Sr3NBi [P63/mmc], O substitutional on N (O_{N}), 1 in 6
functional: HSE
remark: doubtful: it includes the strain energy of another functional's geometry
substitution energy E_sub: -3.16 eV

K4I2O9 [P63/mmc]
functional: r²SCAN
remark: has imaginary modes
optical permittivity ε_opt: 2.59
RI: 1.61
birefringence Δn: 0.063
sub-bandgap reflectance: 0.055
electronic polarizability volume: 21.3 Å³ per formula unit
largest ωLO among the polar modes: 835 cm^-1

Pd14InTe [P4/mmm]
functional: r²SCAN
Vzz(In): -2.19 ×10²¹ V/m²
EFG asymmetry (In): 0.00
unsigned quadrupole coupling constant (QCC) of In: 40.9 MHz
highest In NQR frequency: 6.82 MHz
Vzz(Te): -4.71 ×10²¹ V/m²
EFG asymmetry (Te): 0.00

RbLuO2 [R-3m], Cl on O's site
functional: HSE
remark: further charges may be stable
donor level (0/+1) above Ev: 4.98 eV
donor ionization energy (0/+1): 0.04 eV